DFT (r2SCAN) gives TiTa in R-3m, No. 166 a cell volume V (hexagonal axes, Z = 3) of 107.7 Å³.